Computed values

DFT-LDA predicts that TiSiS₂ [Pmm2, #25] has a volume of the conventional unit cell (Z = 1) of 64.72 Å³.
r²SCAN predicts that Sr₂HfS₄ [Pbam, #55] has a volume of the conventional unit cell of 349.2 Å³ and a number of formula units Z of 2.
r²SCAN predicts that MgZr₂Tl [P4/mmm, #123] has a volume of the conventional unit cell (4 atoms) of 87.76 Å³.
r²SCAN gives GeC [P6̄m2, #187] a volume of the conventional unit cell of 97.20 Å³, a number of atoms in the cell of 8 and a volume per atom of 12.15 Å³.
r²SCAN gives RbClF2 [C2/m] a volume of the conventional unit cell (8 atoms) of 192.9 Å³.
HSE predicts that MnFeZn₄ [P4/mmm, #123] has a volume of the conventional unit cell of 86.91 Å³ and a number of formula units Z of 1.
PET-OMat-S (machine-learned potential) gives Li₂RbPSe₂S₂ [Fmm2, #42] a volume of the conventional unit cell of 793.3 Å³ and a number of formula units Z of 4.
GGA-PBE gives Ta₅C₆ [P6₃/mcm, #193] a volume of the conventional unit cell (Z = 2) of 263.6 Å³.
r²SCAN gives Sc₇SiS₅ [Cmcm, #63] a volume of the conventional unit cell (52 atoms) of 960.4 Å³.
r²SCAN predicts that Sc8RuCu2 [C2/m] has a volume of the conventional unit cell (22 atoms) of 444.8 Å³.
r²SCAN gives CaAuMnSi₂ [I4̄m2, #119] a volume of the conventional unit cell of 182.6 Å³ and a number of formula units Z of 2.
r2SCAN+SOC gives CuPd₂In₃ [P4/mmm, #123] a volume of the conventional unit cell (Z = 1) of 103.3 Å³.
r²SCAN gives La₃IrSn [Pnma, #62] a volume of the conventional unit cell of 664.6 Å³, a number of atoms in the cell of 20 and a volume per atom of 33.23 Å³.
r2SCAN+U+rVV10 predicts that Cr(NH3)4(OH)Cl2·2H2O [P-1] has a volume of the conventional unit cell of 466.0 Å³ and a number of formula units Z of 2.
GGA-PBEsol predicts that MoAu₅ [Cmmm, #65] (remark: not the ground state) has a volume of the conventional unit cell (Z = 2) of 202.3 Å³.
r²SCAN predicts that ZrTiN2 [I41/amd] has a volume of the conventional unit cell of 174.1 Å³ and a number of formula units Z of 4.
PET-OMat-S (machine-learned potential) gives pyrochlore La2Ti2O7 [Fd-3m] a volume of the conventional unit cell (Z = 8) of 1154 Å³.
GGA-PBEsol predicts that KTlCu2Cl4 [I222] has a volume of the conventional unit cell of 413.0 Å³ and a number of formula units Z of 2.
GGA-PBEsol gives Lu₆In₂O [Fm3̄m, #225] a volume of the conventional unit cell of 805.0 Å³, a number of atoms in the cell of 36 and a volume per atom of 22.36 Å³.
r²SCAN predicts that DyMg₄Cd₃ [R3̄m, #166] has a volume of the conventional unit cell (hexagonal axes) of 545.3 Å³ and a number of formula units Z of 3.
PET-OMAD-S (machine-learned potential) gives TiAl [P3m1, #156] a volume of the conventional unit cell (10 atoms) of 164.1 Å³.
MACE-MPA-0 (machine-learned potential) predicts that WTi3C4 [R-3m] has a volume of the conventional unit cell (hexagonal axes) of 244.6 Å³ and a number of formula units Z of 3.
r²SCAN gives Ca2Zr7O16 [R-3] a volume of the conventional unit cell (hexagonal axes) of 931.5 Å³ and a number of atoms in the cell of 75.
PET-OMAD-S+D3(BJ) (machine-learned potential) predicts that BeCu₂GeSe₄ [I4̄, #82] has a volume of the conventional unit cell of 307.2 Å³ and a number of atoms in the cell of 16.